First-principles data

r2SCAN meta-GGA gives Pd<sub>4</sub>PtAg<sub>3</sub> (#12) a DOS at E<sub>F</sub> with SOC of 1.00 per eV per atom.
r2SCAN meta-GGA predicts that Y<sub>2</sub>Si<sub>9</sub>B<sub>36</sub>C (#8) has a main component V<sub>zz</sub> of the EFG tensor at Y of 5.26 ×10²¹ V/m², an EFG asymmetry parameter η at the Y site of 0.29, a main component V<sub>zz</sub> of the EFG tensor at C of -0.89 ×10²¹ V/m² and an EFG asymmetry parameter η at the C site of 0.07.
DFT-LDA gives As4SeS3Br4 (Cm) a cell volume per atom of 24 Å3/atom.
r2SCAN+U+rVV10 predicts that the (100) surface of Sr2NiMoO6 (I4/m) (remark: about 0.7 eV less on a face of like energy) has a depth of the conduction band minimum below the vacuum level in semilocal DFT of 3.77 eV and a surface ionisation energy I at the semilocal level of 6.32 eV.
r2SCAN+rVV10 gives BaAgSeI (#166) an average Ag Bader charge of 0.28 e, an average Ba Bader charge of 1.43 e, an average Se Bader charge of -0.99 e and an average I Bader charge of -0.72 e.
r2SCAN shifted to the HSE06 gap predicts that Cs<sub>2</sub>CrPu<sub>3</sub>O<sub>12</sub> (#166) has a n<sub>⊥c</sub> (λ = 589 nm) of 2.99 and a refractive index n in the crystallographic c direction at λ = 589 nm of 2.90.
r2SCAN meta-GGA predicts that Mo<sub>2</sub>IrPt (#25) has a CIE L* of 81, a CIE a* of 0.00, a b* value of -3 and a CIELAB chroma C* of 3.
r2SCAN+rVV10 predicts that Fm-3m Pt(100) on I41/amd In2S3(001) (remark: this method failed a lab check: work of separation) has a work of interfacial separation of 1.80 J m-2.
r2SCAN with HSE06 band edges predicts that a Fe dopant on an Y site (Fe<sub>Y</sub>) in Y<sub>2</sub>S<sub>3</sub> (yttrium sulfide) (#62) (4c (0.01, 0.25, 0.19)) has a zero-phonon line for electron capture in charge state +2 of 0.85 eV, a lattice relaxation energy for electron capture by the +2 charge state of 0.51 eV, a mean phonon energy ħω for electron capture at q = +2 of 28 meV and a classical NMP barrier (e⁻ capture, initial charge state +2) of 0.06 eV.
r2SCAN+U predicts that CoRuF<sub>5</sub> (#15) has an electron occupation of the 3d subshell per cobalt atom of 7.1, a Co 3d-band center vs. VBM (occupied states) of -4.00 eV, an electron occupation of the 4d subshell per ruthenium atom of 6.0, a Ru 4d-band center vs. VBM (occupied states) of -2.42 eV, an electron occupation of the 2p subshell per fluorine atom of 5.6 and a F 2p-band center vs. VBM (occupied states) of -5.77 eV.
r2SCAN meta-GGA gives Nd<sub>3</sub>Cu<sub>3</sub>Bi<sub>4</sub> (#220) a mass per unit volume of 9.84 g/cm³.
r2SCAN+U predicts that CaCrO<sub>3</sub> (#127) has a current spin polarization P (maximized over direction) of 0.00 %, a maximal altermagnetic spin-splitting energy of 0.00 eV, a mean altermagnetic band splitting of 0.000 eV and an energy by which the lowest altermagnetic ordering is favored over its best non-AM competitor of -67.1 meV per magnetic atom.
HSE06 hybrid DFT predicts that Co<sub>3</sub>Pd<sub>2</sub>Fe<sub>3</sub> (#156) has a DOS near E<sub>F</sub> (about ±0.2 eV) of 0.353 states/eV per atom, a near-E<sub>F</sub> spin polarization of -41.55 % and a maximum local spin moment of 3.288 μB.
r2SCAN+rVV10 predicts that a (001)-oriented surface of Rb<sub>3</sub>BAs<sub>2</sub> (#15) (Rb-terminated, with As beneath) has an empty surface state depth below E<sub>C</sub> of 0.33 eV and a mean tensile surface stress (τ<sub>11</sub> + τ<sub>22</sub>)/2 of 0.2 N/m.
r2SCAN+rVV10 predicts that AgScTe<sub>2</sub> (#113) has a CBM effective mass of 1.00 m_0.
r2SCAN meta-GGA predicts that ordered Sc<sub>0.25</sub>Al<sub>0.75</sub>N (#65) has a net magnetization of 0.0 μB per atom.